DFT results

r²SCAN predicts that Sc₄FeRu₃ (I4/mmm) has a worst-axis ρ_0λ of 25.3 ×10⁻¹⁶ Ω m². r²SCAN gives Ru5PdAl6 (Immm) a worst-axis ρ_0λ of 12.8 ×10⁻¹⁶ Ω m². r²SCAN gives MgHfRhIn (P4mm) a worst-axis ρ_0λ of 27.7 ×10⁻¹⁶ Ω m² and a spin polarization of the current of -1 %. r²SCAN gives Zr₃GeB (Cmcm) a worst-axis ρ_0λ of 30.8 ×10⁻¹⁶ Ω m². r²SCAN gives Ti₄CuSi₄ (C2/m) a worst-axis ρ_0λ of 22.9 ×10⁻¹⁶ Ω m². r²SCAN gives AuSb2P (Cm) a worst-axis ρ_0λ of 17.0 ×10⁻¹⁶ Ω m². r²SCAN predicts that UReB₄ (Cmmm) has a worst-axis ρ_0λ of 38.5 ×10⁻¹⁶ Ω m². r²SCAN gives ErFe₆Ge₆ (P6/mmm) a worst-axis ρ_0λ of 26.9 ×10⁻¹⁶ Ω m². r2SCAN+rVV10 predicts that Sr8Bi5As (I-4) has a worst-axis ρ_0λ of 48.4 ×10⁻¹⁶ Ω m². r²SCAN predicts that Sc2HfZrO (P4/mmm) has a worst-axis ρ_0λ of 22.4 ×10⁻¹⁶ Ω m². r2SCAN+rVV10 predicts that In₅Bi₂ (C2/m) has a worst-axis ρ_0λ of 19.6 ×10⁻¹⁶ Ω m². r2SCAN+rVV10 predicts that Ba₂RuZnN (P4/mmm) has a worst-axis ρ_0λ of 21.4 ×10⁻¹⁶ Ω m².